We ran r²SCAN on monoclinic SrPtF5 [C2/c, No. 15] and found that its states at the Fermi level per eV per atom of its element (Sr 4d) is 0.005, its states at the Fermi level per eV per atom of its element (Pt 5d) is 0.56 and its states at the Fermi level per eV per atom of its element (F 2p) is 0.048.